Calculated properties

orthorhombic V6NiRh5 [Immm, #71] by DFT-r2SCAN → electrons per atom (filled shells, V 3d) 3.8, band centre from the Fermi level (filled shells, V 3d) -1.98 eV, electrons per atom (filled shells, Ni 3d) 8.8, band centre from the Fermi level (filled shells, Ni 3d) -2.24 eV, electrons per atom (filled shells, Rh 4d) 8.2, band centre from the Fermi level (filled shells, Rh 4d) -3.30 eV
Co4Ni [I4/m] by DFT-r2SCAN → electrons per atom (filled shells, Co 3d) 7.7, band centre from the Fermi level (filled shells, Co 3d) -2.97 eV, electrons per atom (filled shells, Ni 3d) 8.8, band centre from the Fermi level (filled shells, Ni 3d) -2.42 eV
NaIn2VF6 [R-3m] by r²SCAN+U → electrons per atom (filled shells, In 5s) 1.8, band centre from the valence band top (filled shells, In 5s) -1.93 eV, electrons per atom (filled shells, In 5p) 0.4, band centre from the valence band top (filled shells, In 5p) -4.70 eV, electrons per atom (filled shells, V 3d) 2.9, band centre from the valence band top (filled shells, V 3d) -2.44 eV
trigonal Cs3HgCd2Br9 [P-3m1, #164] by r²SCAN+rVV10 → electrons per atom (filled shells, Cs 5p) 6.0, band centre from the valence band top (filled shells, Cs 5p) -6.74 eV, electrons per atom (filled shells, Hg 5d) 10, band centre from the valence band top (filled shells, Hg 5d) -5.81 eV, electrons per atom (filled shells, Cd 4d) 10, band centre from the valence band top (filled shells, Cd 4d) -7.54 eV
tetragonal Mn3Pd4Ga [I4/mmm, #139] by DFT-r2SCAN → electrons per atom (filled shells, Mn 3d) 5.4, band centre from the Fermi level (filled shells, Mn 3d) -3.44 eV, electrons per atom (filled shells, Pd 4d) 9.4, band centre from the Fermi level (filled shells, Pd 4d) -3.52 eV, electrons per atom (filled shells, Ga 4s) 1.3, band centre from the Fermi level (filled shells, Ga 4s) -6.95 eV
C8H16Cu4I4S4 [P4/n] by r²SCAN+rVV10 → electrons per atom (filled shells, Cu 3d) 9.8, band centre from the valence band top (filled shells, Cu 3d) -1.66 eV, electrons per atom (filled shells, C 2p) 3.2, electrons per atom (filled shells, H 1s) 0.6, band centre from the valence band top (filled shells, H 1s) -6.40 eV, electrons per atom (filled shells, S 3p) 4.1
SrPdGa2Ge [Imm2] by DFT-r2SCAN → electrons per atom (filled shells, Pd 4d) 9.4, band centre from the Fermi level (filled shells, Pd 4d) -3.12 eV, electrons per atom (filled shells, Ga 4s) 1.1, band centre from the Fermi level (filled shells, Ga 4s) -6.80 eV, electrons per atom (filled shells, Ga 4p) 2.3, band centre from the Fermi level (filled shells, Ga 4p) -3.32 eV
hexagonal LaNiIn [P-62m, #189] by DFT-r2SCAN → electrons per atom (filled shells, La 5d) 2.3, band centre from the Fermi level (filled shells, La 5d) -2.06 eV, electrons per atom (filled shells, La 4f) 0.2, band centre from the Fermi level (filled shells, La 4f) -1.21 eV, electrons per atom (filled shells, Ni 3d) 8.9, band centre from the Fermi level (filled shells, Ni 3d) -1.58 eV
Mg17Al11Si [Cm] by DFT-r2SCAN → electrons per atom (filled shells, Al 3p) 3.0, band centre from the Fermi level (filled shells, Al 3p) -3.30 eV, electrons per atom (filled shells, Si 3p) 3.5, band centre from the Fermi level (filled shells, Si 3p) -3.58 eV
Bi3Se4 [C2/m] by r²SCAN+rVV10 → electrons per atom (filled shells, Bi 6s) 2.0, band centre from the Fermi level (filled shells, Bi 6s) -11.42 eV, electrons per atom (filled shells, Bi 6p) 2.4, electrons per atom (filled shells, Se 4p) 4.5, band centre from the Fermi level (filled shells, Se 4p) -3.49 eV
ScHf2Fe4Si4 [C2/m] by DFT-r2SCAN → electrons per atom (filled shells, Si 3p) 3.1, band centre from the Fermi level (filled shells, Si 3p) -3.63 eV
Pd9Sn2Sb [P4/mmm] by DFT-r2SCAN → electrons per atom (filled shells, Pd 4d) 9.4, band centre from the Fermi level (filled shells, Pd 4d) -3.14 eV, electrons per atom (filled shells, Sn 5s) 1.4, band centre from the Fermi level (filled shells, Sn 5s) -7.95 eV, electrons per atom (filled shells, Sn 5p) 2.4, band centre from the Fermi level (filled shells, Sn 5p) -4.58 eV